Simulation summary

According to PBEsol+D3, RbMgBi (P4/nmm, #129) has a unit-cell volume (6 atoms) of 205.5 Å³ and a volume per atom of 34.24 Å³.
According to r2SCAN+rVV10, GaAlTe2 (Cm) has a volume of the unit cell of 743.8 Å³ and a number of formula units Z of 6.
At the r2SCAN meta-GGA level, Ag<sub>2</sub>Al<sub>13</sub> (P-1, #2) shows a cell volume V (Z = 1) of 243.0 Å³.
At the DFT (PBE) level, Ag<sub>5</sub>CuSn<sub>2</sub> (Pmm2, #25) shows a unit cell volume of 149.4 Å³, a number of formula units Z of 1 and a volume per atom of 18.68 Å³.
At the HSE06 hybrid DFT level, YHf<sub>2</sub>Ir<sub>2</sub> (Fmmm, #69) shows a unit-cell volume of 433.7 Å³ and a number of atoms in the cell of 20.
At the PET-OMat-S (machine-learned potential) level, Mn<sub>2</sub>OSe (R-3m, #166) shows a unit cell volume (hexagonal axes, 12 atoms) of 193.4 Å³.
At the r2SCAN meta-GGA level, Ge2Si (P42/ncm) shows a volume of the conventional unit cell of 270.7 Å³, a number of atoms in the cell of 12 and a volume per atom of 22.56 Å³.
According to r2SCAN+rVV10, RaAcAgS3 (C2/m) has a unit cell volume (24 atoms) of 685.2 Å³.